| Crystal | Space group | Method | Volume of the conventional unit cell [Å³] | Number of formula units Z |
|---|---|---|---|---|
| Ti$_{3}$Se | Cmcm, #63 | HSE06 hybrid DFT | 256.8 | 4 |